Formula & Symmetry & Method & Result \\
\hline
MnRuRhSi & F4̄3m, cubic & r2SCAN & N_3d(EF) of Mn in states/(eV·Mn atom) 0.36; N_4d(EF) of Ru in states/(eV·Ru atom) 0.55; N_4d(EF) of Rh in states/(eV·Rh atom) 0.26; N_3p(EF) of Si in states/(eV·Si atom) 0.095 \\
Sr3Cu2Ga4 & C2/m & r2SCAN & N_4d(EF) of Sr in states/(eV·Sr atom) 0.33; N_3d(EF) of Cu in states/(eV·Cu atom) 0.097; N_4s(EF) of Ga in states/(eV·Ga atom) 0.032; N_4p(EF) of Ga in states/(eV·Ga atom) 0.55 \\
La₃Mg₂Al₇ & R3̄m, rhombohedral & r2SCAN & N_5d(EF) of La in states/(eV·La atom) 0.58; N_4f(EF) of La in states/(eV·La atom) 0.097; N_3p(EF) of Al in states/(eV·Al atom) 0.22 \\
Zr₄CSe₅ & C2/m, monoclinic & r2SCAN & N_4d(EF) of Zr in states/(eV·Zr atom) 0.63; N_2p(EF) of C in states/(eV·C atom) 0.052; N_4p(EF) of Se in states/(eV·Se atom) 0.16 \\
VPd₂Pt & P2₁/m, monoclinic & r2SCAN & N_3d(EF) of V in states/(eV·V atom) 1.27; N_4d(EF) of Pd in states/(eV·Pd atom) 0.38; N_5d(EF) of Pt in states/(eV·Pt atom) 0.38 \\
La₃Mg₃Ga₈ & Immm, orthorhombic & r2SCAN & N_5d(EF) of La in states/(eV·La atom) 0.76; N_4f(EF) of La in states/(eV·La atom) 0.074; N_4s(EF) of Ga in states/(eV·Ga atom) 0.033; N_4p(EF) of Ga in states/(eV·Ga atom) 0.24 \\
SrIr₂Zn₂ & I4/mmm, tetragonal & r2SCAN & N_4d(EF) of Sr in states/(eV·Sr atom) 0.15; N_5d(EF) of Ir in states/(eV·Ir atom) 0.31; N_3d(EF) of Zn in states/(eV·Zn atom) 0.010 \\
Y₆AgTe₅ & C2/m, monoclinic & r²SCAN+rVV10 & N_4d(EF) of Ag in states/(eV·Ag atom) 0.055; N_4d(EF) of Y in states/(eV·Y atom) 0.56; N_5s(EF) of Te in states/(eV·Te atom) 0.004; N_5p(EF) of Te in states/(eV·Te atom) 0.069 \\
Ta2FeRh & P4/mmm & r2SCAN & N_5d(EF) of Ta in states/(eV·Ta atom) 1.13; N_3d(EF) of Fe in states/(eV·Fe atom) 0.56; N_4d(EF) of Rh in states/(eV·Rh atom) 0.81 \\
Pd3GaSb & P21/m & r2SCAN & N_4d(EF) of Pd in states/(eV·Pd atom) 0.19; N_4s(EF) of Ga in states/(eV·Ga atom) 0.095; N_4p(EF) of Ga in states/(eV·Ga atom) 0.27; N_5s(EF) of Sb in states/(eV·Sb atom) 0.062; N_5p(EF) of Sb in states/(eV·Sb atom) 0.39 \\
CsPdNpTe₃ & P2₁/m, monoclinic & r²SCAN+rVV10 & N_4d(EF) of Pd in states/(eV·Pd atom) 0.43; N_6d(EF) of Np in states/(eV·Np atom) 0.12; N_5f(EF) of Np in states/(eV·Np atom) 0.29; N_5s(EF) of Te in states/(eV·Te atom) 0.006; N_5p(EF) of Te in states/(eV·Te atom) 0.27 \\
Fe₂Sb₃Te & Pm, monoclinic & r2SCAN & N_3d(EF) of Fe in states/(eV·Fe atom) 0.55; N_5s(EF) of Sb in states/(eV·Sb atom) 0.009; N_5p(EF) of Sb in states/(eV·Sb atom) 0.13; N_5s(EF) of Te in states/(eV·Te atom) 0.008; N_5p(EF) of Te in states/(eV·Te atom) 0.12 \\
ScZrIrZn & F4̄3m, cubic & r2SCAN & N_3d(EF) of Sc in states/(eV·Sc atom) 0.34; N_4d(EF) of Zr in states/(eV·Zr atom) 0.71; N_5d(EF) of Ir in states/(eV·Ir atom) 0.17; N_3d(EF) of Zn in states/(eV·Zn atom) 0.010 \\
Sc₂MnGe₂ & P4/mbm, tetragonal & r2SCAN & N_3d(EF) of Sc in states/(eV·Sc atom) 0.56; N_3d(EF) of Mn in states/(eV·Mn atom) 0.38; N_4s(EF) of Ge in states/(eV·Ge atom) 0.014; N_4p(EF) of Ge in states/(eV·Ge atom) 0.17 \\
La₂MgAg₂ & P4/mbm, tetragonal & r2SCAN & N_5d(EF) of La in states/(eV·La atom) 1.59; N_4f(EF) of La in states/(eV·La atom) 0.18; N_4d(EF) of Ag in states/(eV·Ag atom) 0.042 \\
Zr3Ni2Ru & P4/mmm & r2SCAN & N_4d(EF) of Zr in states/(eV·Zr atom) 0.80; N_3d(EF) of Ni in states/(eV·Ni atom) 0.60; N_4d(EF) of Ru in states/(eV·Ru atom) 0.33 \\
Y₆Ru₂Al & Immm, orthorhombic & r2SCAN & N_4d(EF) of Y in states/(eV·Y atom) 0.83; N_4d(EF) of Ru in states/(eV·Ru atom) 0.59; N_3p(EF) of Al in states/(eV·Al atom) 0.42 \\
Y₃SbSe & Pnma, orthorhombic & r²SCAN+rVV10 & N_4d(EF) of Y in states/(eV·Y atom) 0.71; N_5s(EF) of Sb in states/(eV·Sb atom) 0.012; N_5p(EF) of Sb in states/(eV·Sb atom) 0.064; N_4p(EF) of Se in states/(eV·Se atom) 0.068 \\
Ca₂LaZn₉ & R3̄m, rhombohedral & r2SCAN & N_3d(EF) of Ca in states/(eV·Ca atom) 0.63; N_5d(EF) of La in states/(eV·La atom) 0.93; N_4f(EF) of La in states/(eV·La atom) 0.13; N_3d(EF) of Zn in states/(eV·Zn atom) 0.008 \\
ScOs₂ & P6₃/mmc, hexagonal & r2SCAN & N_3d(EF) of Sc in states/(eV·Sc atom) 0.48; N_5d(EF) of Os in states/(eV·Os atom) 0.96 \\
Y₂Mg₃Ag & Pmm2, orthorhombic & r2SCAN & N_4d(EF) of Y in states/(eV·Y atom) 1.53; N_4d(EF) of Ag in states/(eV·Ag atom) 0.058 \\
Mg₇Pd₂Zn₂ & C2/m, monoclinic & r2SCAN & N_4d(EF) of Pd in states/(eV·Pd atom) 0.089; N_3d(EF) of Zn in states/(eV·Zn atom) 0.004 \\
Y4SnTe3 & I4/mmm & r²SCAN+rVV10 & N_4d(EF) of Y in states/(eV·Y atom) 0.63; N_5s(EF) of Sn in states/(eV·Sn atom) 0.004; N_5p(EF) of Sn in states/(eV·Sn atom) 0.13; N_5s(EF) of Te in states/(eV·Te atom) 0.005; N_5p(EF) of Te in states/(eV·Te atom) 0.065 \\
Hf₂ZrNbN & P4/mmm, tetragonal & r2SCAN & N_5d(EF) of Hf in states/(eV·Hf atom) 0.44; N_4d(EF) of Zr in states/(eV·Zr atom) 0.47; N_4d(EF) of Nb in states/(eV·Nb atom) 0.85; N_2p(EF) of N in states/(eV·N atom) 0.026 \\